Calculated properties

| Formula | Space group | Theory | Remark | Lattice contribution to the c-axis thermal conductivity at 300 K [W/m·K] |
|---|---|---|---|---|
| ZrPbO$_4$ | I$\bar{4}$m2 | r2SCAN | doubtful | 3.512 |